Task: estimate the HSE06 + SOC result for holes in weberite-type Y$_{3}$TaO$_{7}$ (space group #20).
Answer: 900 K Seebeck coefficient when doped to 1e+18 carriers per cubic centimeter 753 μV/K, 900 K Seebeck coefficient when doped to 1e+19 carriers per cubic centimeter 555 μV/K, 900 K Seebeck coefficient when doped to 1e+20 carriers per cubic centimeter 358 μV/K and 900 K Seebeck coefficient when doped to 1e+21 carriers per cubic centimeter 176 μV/K

Task: estimate the r²SCAN result for K2UB2O7 (space group C2/c).
Answer: hole effective mass along b 1.5 m₀, hole effective mass at 5° from [101] 4.0 m₀ and hole effective mass at 5° from [10$\bar{1}$] 19 m₀

Q: What does r2SCAN+rVV10 give for In$_{5}$GaI$_{6}$ (space group #12)?
A: The formation energy per atom is -0.43 eV atom⁻¹.

Task: estimate the r2SCAN+rVV10 result for a Ho (0001) [P6$_{3}$/mmc]/Dy (0001) [P6$_{3}$/mmc] junction.
Answer: ideal work of separation 2.60 J m⁻², shortest interfacial contact distance 3.48 Å and work function of the film minus that of the substrate -0.00950 eV

Q: What does r²SCAN give for TaGaAl$_{2}$ (space group #139)?
A: The Ta 5d PDOS per atom integrated over occupied states is 4.5, the occupied Ta 5d band center relative to the Fermi level is -2.57 eV, the Ga 4s PDOS per atom integrated over occupied states is 1.1, the occupied Ga 4s band center relative to the Fermi level is -7.05 eV, the Ga 4p PDOS per atom integrated over occupied states is 2.1 and the occupied Ga 4p band center relative to the Fermi level is -4.57 eV.

Q: What does HSE06 give for Gd2BiO2 (space group I4/mmm)?
A: The volume per atom is 20.9 A^3/atom.

Task: estimate the CHGNet 0.3.0 (machine-learned potential) result for GeCu2O4 (space group Fddd) (+2% biaxial strain in the (110) plane).
Answer: lowest Γ-point phonon frequency excluding acoustic modes (imaginary reported as negative) 84.60 cm⁻¹

Task: estimate the LDA result for CdZn$_{3}$Hg$_{2}$S$_{5}$Se (space group #8) (+3.6% biaxial strain parallel to (001)).
Answer: strain energy per atom 20.78 meV/atom and half-trace of the in-plane stress tensor (compression negative) 4.141 GPa

Task: estimate the OFR2 result for SnNi2AuIn2 (space group Cmmm).
Answer: DOS within ~0.2 eV of E$_{F}$ 0.517 states/eV per atom

Q: What does r2SCAN+rVV10 give for Fm-3m Al(100) on F-43m TmNiSb(100) (remark: this method failed a lab check: work of separation)?
A: The ideal work of separation is 2.34 J m⁻².

Q: What does r2SCAN+U+rVV10 give for RbAgFe2Cl8 (space group C2/m)?
A: The largest local spin moment inside an integration sphere is 3.88 μB.

Task: estimate the r²SCAN result for Sn substituting for Si at the sevenfold-coordinated CoSi$_{2}$(001)/Si(001) interface (areal density 0.84 × 10¹⁴ cm⁻²) (remark: the contact is strongly strained; an idealized interface; this method failed its lab check).
Answer: segregation energy from bulk Si 0.09 eV and impurity segregation energy (interface minus bulk CoSi$_{2}$) -0.86 eV

Q: What does r²SCAN give for Rb$_{2}$Ga$_{2}$As$_{2}$O$_{7}$ (space group #164)?
A: The volume per atom is 18.2 A^3/atom.

Q: What does HSE06 give for a native selenium interstitial in CdZnSe$_{2}$ (space group #115)?
A: The (+/0) charge transition level above the VBM is 0.31 eV and the (+/0) charge transition level below the CBM is 1.53 eV.

Task: estimate the DD-RSH-CAM result for the hydrogen interstitial in barium tetragermanate (BaGe$_{4}$O$_{9}$) (space group #150).
Answer: (+/−) charge transition level above the VBM 5.98 eV and (+/−) charge transition level below the CBM 1.30 eV

Task: estimate the HSE12s result for Ca$_{2}$GaSn (space group #123).
Answer: volume per atom 27.2 A^3/atom

Task: estimate the r²SCAN result for Ag$_{2}$ZnO$_{4}$ (space group #88).
Answer: crystal density 7.08 g/cm3

Q: What does rMS-RPBEl give for LiMgPtSb (space group F-43m)?
A: The DOS within ~0.2 eV of E$_{F}$ is 0.120 states/eV per atom.

Q: What does rVV10 give for C12H16NiO2S8 (space group P-1) (remark: doubtful)?
A: The directionally averaged hole effective mass (harmonic mean) is 1.744 m₀.

Task: estimate the r²SCAN result for the (100) surface plane of iridium diphosphide (IrP$_{2}$) (space group #14) (terminated by P over Ir, from the bulk band edges).
Answer: conduction band minimum below the vacuum level 4.67 eV

Task: estimate the r2SCAN+rVV10 result for Pd$_{2}$O(SO$_{4}$) (space group #88).
Answer: calculated smallest direct gap 0.43 eV

Q: What does HSE06 give for a substitutional europium impurity at the tantalum site in amorphous TaO (atomic ratio Ta:O = 28.6:71.4) (site average) (remark: this method missed its lab check; a learned potential made the glass)?
A: The ε$_{vert}$(0→-1) − E$_{VBM}$ is 4.54 eV, the vertical charge transition level below the CBM, charge 0 to -1 is 0.35 eV, the ε$_{vert}$(-2→-3) − E$_{VBM}$ is 4.88 eV, the vertical charge transition level below the CBM, charge -2 to -3 is 0.01 eV, the ε$_{vert}$(-3→-2) − E$_{VBM}$ is 2.99 eV and the vertical charge transition level below the CBM, charge -3 to -2 is 1.89 eV.

Q: What does r2SCAN+rVV10 give for Y2AgAuS4 (space group P-6m2)?
A: The m$_{e}$* is 0.68 m₀.

Q: What does r2SCAN+rVV10 give for Rb$_{3}$BS$_{3}$ (space group #14)?
A: The electric field gradient V$_{zz}$ at B is 2.31 ×10²¹ V/m², the (V$_{xx}$ − V$_{yy}$)/V$_{zz}$ at the B site is 0.05, the unsigned quadrupole coupling constant (QCC) of B is 2.27 MHz and the highest ν$_{NQR}$(B) is 1.13 MHz.

Task: estimate the r2SCAN+rVV10 result for amorphous Si–As–Te–Se (18 at.% Si, 19 at.% As, 18 at.% Te and 45 at.% Se) (remark: a learned potential made the glass; this method failed its lab check; its conductivities tend to be low).
Answer: Allen-Feldman thermal conductivity at 300 K 0.135 W/m-K and thermal diffusivity (300 K) 0.111 mm²/s

Task: estimate the r²SCAN result for CsFeAlH$_{6}$ (space group #149).
Answer: r2SCAN band gap without spin-orbit coupling 1.69 eV

Task: estimate the r²SCAN result for Sr$_{2}$PdGa$_{3}$Ge$_{4}$ (space group #115).
Answer: shortest Ga–Ge bond length 2.52 Å, shortest Pd–Ge bond length 2.61 Å and shortest Sr–Pd bond length 3.39 Å

Q: What does r²SCAN give for SrSiTeO6 (space group P312)?
A: The powder SHG coefficient is 2.04 pm/V, the maximum SHG coefficient d for parallel pump and harmonic polarizations is 2.95 pm/V and the Miller's delta is 0.209 pm/V.

Q: What does PET-OMat-S (machine-learned potential) give for Sn$_{3}$Si$_{2}$C$_{3}$ (space group #42)?
A: The lowest Γ-point phonon frequency excluding acoustic modes (imaginary reported as negative) is -111.4 cm⁻¹.

Q: What does r2SCAN+U give for VSF$_{3}$ (space group #14)?
A: The energy above the ground-state hull is 275 meV/atom and the crystal density is 3.15 g/cm3.

Q: What does r²SCAN give for Sc$_{6}$Ge$_{2}$Te$_{3}$S (space group #12)?
A: The shear modulus of elasticity is 50.0 GPa, the Young modulus is 123 GPa, the Poisson's ratio (μ) is 0.23, the crystal density is 5.06 g/cm3, the inverse volume compressibility is 76.0 GPa and the universal elastic anisotropy (A$_{U}$) is 0.45.

Q: What does r²SCAN give for CaAu$_{6}$Zn$_{4}$ (space group #187)?
A: The unscreened Drude plasma frequency ħω_p is 5.65 eV, the lowest unscreened intraband plasma energy over electric-field directions is 5.59 eV, the LSPR quality factor −ε′/ε″ (λ = 633 nm) is 1.7, the solar-weighted absorptance of an optically thick sample is 21 %, the visible light transmission (VLT) through a 10 nm film is 32 % and the hyperbolic bandwidth is 0.00 eV.